Compound; Space group; Functional; Result
YClBr2; C2/m, #12; PET-MAD-S 1.6+D3(BJ) (machine-learned potential); cell volume (16 atoms) 540.8 Å³
L12 ScGa3; Pm-3m, #221; PBEsol; cell volume (4 atoms) 66.37 Å³